DFT results

| crystal | space group | theory | density ρ [g cm⁻³] | cohesive energy per atom [eV/atom] | D(E_F) [per eV per atom] |
|---|---|---|---|---|---|
| orthorhombic PbP | Pmma | r2SCAN meta-GGA | 6.67 | 3.07 | 0.374 |